Calculated properties

Task: estimate the r2SCAN+rVV10 with HSE06 band edges result for the point defect Fe$_\text{Cd}$ in HgCdS$_{2}$ [Pmn2$_{1}$].
Answer: no. of unpaired e⁻ (charge +1) 5 and no. of unpaired e⁻ (charge 0) 4

Q: What does r²SCAN give for VW [Cmmm]?
A: The average volume per atom is 14.6 Å3/atom.

Task: estimate the r2SCAN with HSE06 band edges result for the point defect P$_\text{Ga}$ in GaAlP$_{2}$ [R3m].
Answer: transition level ε(+2/+1) measured from the VBM 1.14 eV, transition level ε(+2/+1) measured down from the CBM 1.13 eV, transition level ε(+1/0) measured from the VBM 1.34 eV, donor ionization energy (+1/0) 0.92 eV, acceptor ionization energy (0/−1) 2.10 eV and transition level ε(0/−1) measured down from the CBM 0.16 eV

Task: estimate the r2SCAN+U result for Cd$_{2}$Mn$_{3}$O$_{8}$ [C2/m] (600 K).
Answer: frequency at 50% cumulative lattice thermal conductivity for 100 nm grains 81 1/cm and frequency at 90% cumulative lattice thermal conductivity for 100 nm grains 357 1/cm

Q: What does r²SCAN give for Co$_{13}$Ir$_{2}$ [P$\bar{1}$]?
A: The absolute value of the spin moment μ$_{S}$ at the Co site (SOC included) is 2.00 Bohr magnetons, the absolute value of the spin moment μ$_{S}$ at the Ir site (SOC included) is 0.74 Bohr magnetons and the net spin magnetic moment including spin–orbit interaction is 26.15 μB per formula unit.

Task: estimate the r²SCAN result for bloedite (Na$_{2}$Mg(SO$_{4}$)$_{2}$·4H$_{2}$O).
Answer: stiffness coefficient c$_{46}$ -3.3 GPa

Task: estimate the r2SCAN+rVV10 result for the interface between Ir(111) and YF$_{3}$(001) (remark: this method failed a lab check: a work of adhesion's change between two substrates).
Answer: work of separation 0.690 J/m^2, work of adhesion W$_{ad}$ (at most 2γ_metal) 0.691 J/m^2 and Young contact angle θ$_{Y}$ 140 deg

Q: What does r2SCAN+rVV10 shifted to the HSE06 gap give for C$_{13}$H$_{10}$BrF$_{3}$N$_{2}$O$_{2}$ [P$\bar{1}$]?
A: The energy at which direct absorption first reaches 1 per micrometre is 3.58 eV, the calculated blueshift of the absorption onset from the bandgap is 0.08 eV, the energy at which direct absorption first reaches 10 per micrometre is 3.79 eV, the α$_{direct}$ at λ = 589 nm is 0.00 per μm and the ideal solar cell efficiency for a 0.5 μm thick absorber with direct absorption only is 1.0 %.

Task: estimate the r2SCAN+rVV10 shifted to the HSE06 gap result for PrGdCl3 [C2/m] (remark: 4f levels left out).
Answer: calculated blueshift of the absorption onset from the bandgap 0.02 eV, energy at which direct absorption first reaches 10 per micrometre 1.42 eV, α$_{direct}$ at λ = 589 nm 25 per μm and ideal solar cell efficiency for a 0.5 μm thick absorber with direct absorption only 32.2 %

Task: estimate the HSE06 + spin-orbit coupling result for CuAlZrS$_{4}$ [Imma].
Answer: intrinsic σ/τ along the a axis at 600 K 0.0016 ×10¹⁸ per Ω m s, intrinsic σ/τ along the a axis at 900 K 0.051 ×10¹⁸ per Ω m s, undoped electrical conductivity over relaxation time along the b axis at 600 K 0.00090 ×10¹⁸ per Ω m s, undoped electrical conductivity over relaxation time along the b axis at 900 K 0.031 ×10¹⁸ per Ω m s, intrinsic σ/τ along c at 600 K 0.00067 ×10¹⁸ per Ω m s and intrinsic σ/τ along c at 900 K 0.021 ×10¹⁸ per Ω m s

Task: estimate the r²SCAN result for ZrSiAs [Pnma] (remark: elastically unstable).
Answer: stiffness coefficient c$_{44}$ 58.1 GPa, stiffness coefficient c$_{55}$ 60.6 GPa and stiffness coefficient c$_{66}$ -20.9 GPa

Q: What does r2SCAN+rVV10 give for HfGeTe [P4/nmm]?
A: The mass density is 9.92 g/cm³, the energy relative to competing phases is 14 meV atom⁻¹, the cohesive energy of the solid is 5.18 eV per atom and the Fermi-level density of states is 0.12 per eV per atom.
In experiments on it, the density is 9.88 g/cm³ (tetragonal, X-ray density).

Q: What does HSE give for BaCu$_{4}$TiO(PO$_{4}$)$_{4}$ [P42$_{1}$2]?
A: The calculated VBM–CBM gap is 4.22 eV.

Task: estimate the HSE result for V$_{2}$Al [Cmcm] (remark: without LO-TO splitting).
Answer: highest phonon wavenumber at q = 0 (without LO–TO splitting) 389 1/cm

Q: What does r²SCAN give for Y$_{2}$Pd$_{3}$Ag$_{2}$ [C2/m]?
A: The interband ε$_{2}$ at 3 eV is 11 and the interband ε$_{2}$ at 5 eV is 6.6.

Task: estimate the r2SCAN+rVV10 result for the 193Ir Mössbauer spectrum of La$_{6}$Ir$_{2}$AsSe$_{3}$ [C2/m].
Answer: isomeric shift of iridium referred to Ir metal 3.79 mm/s

Task: estimate the r²SCAN result for Sr$_{4}$In$_{2}$N [I4$_{1}$/amd].
Answer: mass density 4.69 g/cm³, energy relative to competing phases -23 meV atom⁻¹, cohesive energy of the solid 3.04 eV per atom and Fermi-level density of states 0.42 per eV per atom
In experiments on it, the density is 4.69 g/cm³ (tetragonal, calculated from X-ray cell).

Task: estimate the r2SCAN+U result for YCr$_{4}$Cm$_{3}$O$_{12}$ [Pm].
Answer: mean Bader basin volume V$_{Bader}$ of Y 12.2 Å^3, mean Bader basin volume V$_{Bader}$ of Cr 7.4 Å^3, Bader basin volume averaged over Cm sites 16.0 Å^3 and mean Bader basin volume V$_{Bader}$ of O 11.4 Å^3

Task: estimate the HSE result for F on O's site in Zn2Ti3O8 [P4332] (site 24e at 0.11 0.14 0.39) (remark: further charges may be stable).
Answer: transition level ε(+1/0) measured from the VBM 3.88 eV and donor ionization energy (+1/0) 0.54 eV

Task: estimate the r2SCAN with HSE06 band edges result for N on S's site in Ag4HgGe2S7 [Cc] (site 4a at 0.24 0.17 0.86).
Answer: acceptor ionization energy (0/−1) 0.09 eV and transition level ε(0/−1) measured down from the CBM 1.53 eV

Task: estimate the r²SCAN result for K$_{2}$Zr(BO$_{3}$)$_{2}$ [R$\bar{3}$m].
Answer: number of 2p electrons per oxygen atom in filled states 5.0 and VBM-referenced center of mass of the occupied O 2p partial DOS -2.91 eV

Q: What does r2SCAN+rVV10 give for Pd$_{3}$VTe$_{4}$ [P$\bar{4}$3m]?
A: The real permittivity ε′ at 633 nm is 0.86 and the imaginary part of the dielectric constant at a wavelength of 633 nm is 8.1.

Task: estimate the r²SCAN result for MnNi$_{4}$Zn [C2/m].
Answer: stiffness coefficient c$_{46}$ -3.6 GPa

Task: estimate the HSE result for Cu$_{2}$HgMnSe$_{4}$ [I$\bar{4}$2m].
Answer: calculated spin-resolved band gap (one channel) 2.16 eV

Q: What does WC give for Ba$_{2}$Li$_{3}$Ge [R$\bar{3}$m] (with the lattice vectors of Ba$_{2}$Mg$_{3}$Ge)?
A: The mean density of states in a window of roughly ±0.2 eV centred on E$_{F}$ is 1.095 states/eV per atom.

Task: estimate the r2SCAN+U result for (NH4)2NaFeF6 [Fm-3m].
Answer: mass density 2.45 g/cm³

Q: What does r²SCAN give for Sr$_{2}$RuAuN [P4/mmm]?
A: The stiffness coefficient c$_{11}$ is 117 GPa, the stiffness coefficient c$_{12}$ is 27.0 GPa, the stiffness coefficient c$_{13}$ is 32.6 GPa, the stiffness coefficient c$_{33}$ is 342 GPa, the stiffness coefficient c$_{44}$ is 23.5 GPa and the stiffness coefficient c$_{66}$ is 25.0 GPa.

Task: estimate the r²SCAN result for CaRh2Cu4 [I4/mmm].
Answer: T$_{ord}$ (mean field) 451 K, Curie–Weiss temperature 451 K and magnon bandwidth 811 meV

Q: What does r2SCAN+U shifted to the HSE06 gap give for NiPdF6 [Fm-3m]?
A: The zero-frequency electronic refractive index is 1.80, the electronic dielectric constant is 3.24, the 589 nm refractive index is 1.89, the Abbe number is 12, the energy at which direct absorption first reaches 1 per micrometre is 3.19 eV and the calculated blueshift of the absorption onset from the bandgap is 0.28 eV.

Q: What does HSE give for CuAlSnSe$_{4}$ [I$\bar{4}$] (temperature: 300)?
A: The lattice thermal conductivity (LTC) along the highest-LTC direction, HSE06-BTE, 300 K is 5.94 W/m·K, the κ$_{L}$,avg (300 K, isotopically pure, BTE, HSE06) is 4.84 W/m·K, the fractional four-phonon scattering rate Γ$_{4}$/Γ$_{tot}$ of heat-carrying phonons at 300 K from the HSE06 Boltzmann transport equation (BTE) is 10.9 %, the cutoff MFP giving half of the total lattice thermal conductivity at 300 K by the BTE with the HSE06 hybrid functional is 128.0 nm, the BTE-calculated a-axis lattice thermal conductivity κ$_{L}$ at T = 300 K at the HSE06 level is 4.19 W/m·K and the lattice thermal conductivity along the b axis at 300 K from the Boltzmann transport equation with HSE06 is 4.19 W/m·K.

Task: estimate the HSE result for RbMgPO$_{4}$ (rubidium magnesium phosphate) [Pna2$_{1}$].
Answer: calculated direct band gap 6.29 eV and calculated band gap in the presence of spin-orbit coupling 6.29 eV

Q: What does band alignment in G0W0 (on r2SCAN's bands) give for the (100) Tb$_{3}$NS$_{3}$ surface [Pnma] (remark: 4f levels left out)?
A: The surface G₀W₀ ionisation potential (IP) is 6.03 eV, the surface electron affinity from one-shot GW is 3.45 eV, the hole barrier height from Si (G0W0, most stable facet) is 0.09 eV, the G0W0 min(CBO, VBO) vs. Si is 0.09 eV and the G₀W₀ quasiparticle conduction-band discontinuity at the lowest-energy face with respect to Si is 1.17 eV.